{"formula": "Au2In3Cu2", "sg": "C2/m, monoclinic", "xc": "r2SCAN", "Au-site bond length averaged over the 10 nearest neighbours [Å]": 2.920}